BaMoAsO6 [P312, no. 149] / PBEsol (remark: doubtful) / incompressibility: 96 GPa
Mg(ClO4)2 [P2_1/c, no. 14] / r²SCAN / incompressibility: 35 GPa
ZrTi3Si2Ge2 [Pm, no. 6] / PBEsol / incompressibility: 145 GPa
Mg-Ir compound Mg13Ir3 [R-3c, no. 167] / r²SCAN / incompressibility: 65 GPa
La-Au-Sn compound La2AuSn [Amm2, no. 38] / r²SCAN / incompressibility: 60 GPa
NbO(PO4) [Cc] / r²SCAN / incompressibility: 67 GPa
zirconium aluminum silicide (Zr4AlSi) [P4/mcc, no. 124] / r²SCAN / incompressibility: 116 GPa
Mg-Rh-Cu compound Mg3Rh2Cu [Cmmm, no. 65] / r²SCAN / incompressibility: 111 GPa
Y2V2Si2C [C2/m] / r²SCAN / incompressibility: 121 GPa
Zr-Rh-Sn compound Zr2Rh5Sn [Pbam, no. 55] / r²SCAN / incompressibility: 206 GPa
Ca2Pt2Hg [Immm] / r²SCAN / incompressibility: 83 GPa
Ag2AlBSe4 [I-4, no. 82] / r²SCAN / incompressibility: 68 GPa
manganese titanium sulfide (MnTi5S10) [P-3m1, no. 164] / r2SCAN+rVV10 / incompressibility: 44 GPa
titanium cobalt tin silicide (Ti4Co8Sn3Si) [I4/mmm, no. 139] / r²SCAN / incompressibility: 181 GPa
tetragonal LiMnO2 [I41/amd] / r2SCAN+U / incompressibility: 113 GPa
calcium bismuth tin oxide (CaBi2SnO8) [C2/m, no. 12] / r²SCAN / incompressibility: 146 GPa